First-principles data

compound & symmetry & functional & result \\
\hline
Pb6SiO8 & F-43m & r2SCAN meta-GGA & volume of the unit cell (60 atoms) 1206 Å³ \\
Zr$_{3}$SSe$_{3}$Te$_{2}$ & No. 156 & rev-vdW-DF2 & volume of the unit cell (Z = 1) 238.7 Å³; volume per atom 26.53 Å³ \\